DFT results

formula & space group & system & method & result \\
\hline
Hg5Te4Se & R3m & - & Boltzmann equation in r²SCAN+rVV10 & mean fractional phonon linewidth at T = 300 K from r²SCAN Boltzmann transport calculations 14.40 % \\
Cd3MnTe4 & I-42m & temperature: 300 & Boltzmann equation in r²SCAN & mean fractional phonon linewidth at T = 300 K from r²SCAN Boltzmann transport calculations 1.95 %; proportion of κ$_L$ due to wave-like phonon tunnelling at 300 K (Boltzmann equation, r2SCAN) 1.82 % \\